Simulation summary

r²SCAN+U predicts that orthorhombic MnSnSb2O8 in Cmmm has an E_hull of 26 meV per atom, an electronic DOS g(EF) of 0.04 per eV per atom, an unrenormalized Sommerfeld coefficient γ0 of 1.1 mJ/(mol K²), a mass density of 6.34 g/cc and a heat of formation with spin-orbit effects included of -1.800 eV atom⁻¹.
DFT-r2SCAN predicts that cubic ScCu2Zn in Fm-3m has an E_hull of 26 meV per atom, an E_coh of 3.58 eV atom⁻¹, an electronic DOS g(EF) of 0.57 per eV per atom, an unrenormalized Sommerfeld coefficient γ0 of 5.36 mJ/(mol K²) and a mass density of 6.85 g/cc.